Computed values

| Formula | Space group | Case | Functional | Remark | Result |
|---|---|---|---|---|---|
| Fm-3m ThN(111) on Im-3m W(100), fit 4 | - | - | r2SCAN+rVV10 | - | ideal work of separation 4.20 J m⁻²; smallest cross-interface atomic separation 1.92 Å; CPD 0.296 eV |
| Au<sub>5</sub>Ge<sub>2</sub> | No. 15 | - | DFT (r2SCAN) | - | resistivity × MFP, worst axis 18.2 ×10⁻¹⁶ Ω m² |
| Al<sub>2</sub>Zn<sub>2</sub>S<sub>2</sub>Se<sub>3</sub> | No. 164 | - | MGGAC | - | directional harmonic mean hole mass ⟨1/m<sub>h</sub>*⟩⁻¹ 0.606 m_0 |
| In<sub>2</sub>AgAsS<sub>2</sub> | No. 119 | - | DFT (PBEsol) | - | lowest zone-centre optic mode frequency (negative when imaginary) 37.26 1/cm; Tr(κ<sub>L</sub>)/3 at 300 K 2.191 W/m-K; κ<sub>L</sub> (⊥ c, 300 K) 2.692 W/m-K; directionally averaged lattice thermal conductivity at 300 K without isotope scattering 2.196 W/m-K |
| SnPt<sub>6</sub>La<sub>2</sub>B | No. 166 | - | DFT (r2SCAN) | - | bare Drude plasma energy 3.23 eV; lowest principal unscreened plasma frequency 3.04 eV; lowest plasmon frequency 11.48 eV; −ε<sub>1</sub>/ε<sub>2</sub> at 633 nm 0.04; solar absorptance of an opaque sample 44 %; daylight transmittance of a 10 nm film 25 % |
| Y4Ag3Sn | I4/mmm | - | DFT (r2SCAN) | metallic, and in good metals electrons carry most of the heat | B/G 2.42; speed of sound (longitudinal) 4.05 km s⁻¹; transverse acoustic velocity 2.09 km s⁻¹; Debye-averaged speed of sound 2.34 km s⁻¹; θ<sub>Debye</sub> 240 K; lower limit of lattice thermal conductivity 0.54 W/m-K |
| Hf5Ge3 | P63/mcm | dilute Ga solute | DFT (r2SCAN) | it replaces Ge | enthalpy of dissolution per solute atom at saturation 0.01 eV; ΔV 1.0 Å³ per solute atom |
| NaZnFe<sub>2</sub>P<sub>3</sub>O<sub>12</sub> | No. 19 | - | hybrid DFT (HSE06) | - | computed band-gap energy 3.96 eV |